Within r²SCAN, GaNiDy (#62) is found to have an unscreened intraband plasma energy of 3.52 eV, a minimum unscreened plasma energy over polarizations of 2.88 eV, a lowest plasmon energy ħω_pl of 14.36 eV, a plasmonic FOM (−Re ε/Im ε) at 633 nm of 0.10, a solar absorptance α_s (opaque) of 40 % and a daylight transmission at 10 nm thickness of 28 %.

Within r²SCAN, Al7Pd2Mg3 (#166) is found to have an unscreened intraband plasma energy of 5.04 eV, a minimum unscreened plasma energy over polarizations of 3.54 eV, a lowest plasmon energy ħω_pl of 15.09 eV, a plasmonic FOM (−Re ε/Im ε) at 633 nm of 0.48, a solar absorptance α_s (opaque) of 26 % and a daylight transmission at 10 nm thickness of 14 %.